First-principles data

Task: estimate the DFT (r2SCAN) result for the vacancy-hydrogen pair (Vac_{Ga}–H_{i}) in gallium monoarsenide (GaAs) (remark: v_Ga–H_i can rearrange into a lower defect).
Answer: charge-state transition level (-/2-) referenced to the VBM 0.32 eV